Computed values

When a Fe2Sc3Mg(1 0 1) slab (#123) (thickness t = 11.9 Å) is calculated with DFT-LDA (remark: doubtful: the result may owe much to the strain of another method's geometry), the net magnetic moment is 0.32 μB/atom. When VRb4Te4 (#137) is calculated with r2SCAN+rVV10, the net magnetic moment is 0.11 μB/atom. When Fe2VS3 (P21/m) is calculated with r2SCAN+rVV10, the net magnetic moment is 0.00 μB/atom. When Ru2FeCr12 (#87) is calculated with r2SCAN meta-GGA (remark: doubtful), the net magnetic moment is 0.19 μB/atom. We ran r2SCAN meta-GGA on TiGaN (#63) and found that its net magnetic moment is 0.00 μB/atom. We ran TM on RhPd2Cr (#123) and found that its net magnetic moment is 0.55 μB/atom. When marcasite LiO2 (#58) is calculated with r2SCAN meta-GGA, the net magnetic moment is 0.00 μB/atom. We ran r2SCAN meta-GGA on Pt2Rh3O7 (P3) and found that its net magnetic moment is 0.00 μB/atom. We ran r2SCAN meta-GGA on Mn3P2 (#62) and found that its net magnetic moment is 0.00 μB/atom. When Ti3Te2 (I4/mmm) is calculated with r2SCAN+rVV10, the net magnetic moment is 0.00 μB/atom. When Zn2GeN2 (#156) is calculated with r2SCAN meta-GGA, the net magnetic moment is 0.00 μB/atom. When UHg3Br6 (#58) is calculated with r2SCAN+rVV10, the net magnetic moment is 0.00 μB/atom.